First-principles data

compound  space group  theory  result
Fe1 S1 Se1  #31  PET-OMat-S (machine-learned potential)  unit-cell volume 90.37 Å³; number of formula units Z 2
C1 Mo1 W1  #29  DFT (r2SCAN)  unit-cell volume (Z = 4) 149.6 Å³
As1 Be2 Br1  #122  r2SCAN+rVV10  unit-cell volume (Z = 4) 295.8 Å³
Ba3 O9 Ti2 Zr1  #99  SCAN  unit-cell volume (15 atoms) 202.2 Å³; volume per atom 13.48 Å³
Sb2 Se1 Sr4  #139  DFT (r2SCAN)  unit-cell volume 548.6 Å³; number of formula units Z 2
stannite copper manganese tin sulfide  -  AM05  unit-cell volume (Z = 2) 317.8 Å³
Bi2 Sb1 Te3  #164  DFT-PBEsol  unit-cell volume (6 atoms) 187.1 Å³
trigonal barium disilicide  -  DFT (LDA)  unit-cell volume 71.81 Å³; number of formula units Z 1
Au1 Ge1 Sn5  #194  DFT (r2SCAN)  unit-cell volume 398.0 Å³; number of atoms in the cell 14
Ni3 Pt2 S9 Si2  #12  DFT (r2SCAN)  unit-cell volume (Z = 4) 1352 Å³
Pt1 S1 Se1  #10  r2SCAN+D3(BJ)  unit-cell volume (Z = 4) 246.8 Å³; volume per atom 20.57 Å³
Ca2 O6 Ti1 Zr1  #123  rigid-ion Morse (force field)  unit-cell volume (10 atoms) 127.2 Å³
Be2 Mg1 Te6 Zn3  #156  DFT-PBEsol  unit-cell volume 321.4 Å³; number of formula units Z 1
Co6 N1  #162  MACE-MPA-0 (machine-learned potential)  unit-cell volume (Z = 1) 70.62 Å³; volume per atom 10.09 Å³
Ge1 O4 Ti1  #47  rigid-ion Morse (force field)  unit-cell volume (12 atoms) 119.1 Å³
P3 Y2 Zr1  #139  DFT-PBEsol  unit-cell volume (12 atoms) 244.9 Å³
F6 O9 Si2 Ti1 Y4  #63  r2SCAN+rVV10  unit-cell volume (Z = 4) 1102 Å³; volume per atom 12.52 Å³
F4 N2 Ra1 V1  #119  r2SCAN+U  unit-cell volume 253.1 Å³; number of formula units Z 2
Ge1 Pd1 Ti1  #186  DFT (r2SCAN)  unit-cell volume 95.52 Å³; number of atoms in the cell 6
B1 In1 P1 Sb1  #160  DFT-PBEsol  unit-cell volume (hexagonal axes) 258.5 Å³; number of atoms in the cell 12; volume per atom 21.54 Å³
Ir1 Pt5  #123  DFT (r2SCAN)  unit-cell volume 90.66 Å³; number of formula units Z 1
Cu1 Hf1 Ta1 Te5  #36  r2SCAN+rVV10  unit-cell volume 918.7 Å³; number of atoms in the cell 32
dinickel germanide  #194  SevenNet-l3i5 (machine-learned potential)  unit-cell volume (Z = 2) 71.01 Å³
BaTiNb2O8  C2/m  DFT (r2SCAN)  unit-cell volume 398.6 Å³; number of atoms in the cell 24; volume per atom 16.61 Å³